According to r2SCAN+rVV10, Au3SnBi3 (R-3) has a states at Fermi level with spin-orbit coupling of 0.42 per eV per atom.
According to DFT (LDA), CoNiAl3 (P3m1) has a density of states within about 0.4 eV of the Fermi level of 0.545 states/eV per atom.
At the DFT-r2SCAN level, orthorhombic W₂Ir₅Pt (Amm2) shows an electrons per atom (filled shells, W 5d) of 4.8, a band centre from the Fermi level (filled shells, W 5d) of -4.09 eV, an electrons per atom (filled shells, Ir 5d) of 7.9, a band centre from the Fermi level (filled shells, Ir 5d) of -4.14 eV, an electrons per atom (filled shells, Pt 5d) of 8.8 and a band centre from the Fermi level (filled shells, Pt 5d) of -4.93 eV.
At the DFT-PBEsol level, cubic Au₇Sn (Fm3̄m) shows a lowest optical phonon at the zone centre (negative if imaginary) of 38.77 cm⁻¹, an electron-phonon coupling constant λ of 0.429 and an electrons' mean free path at 300 K of 9.403 nm.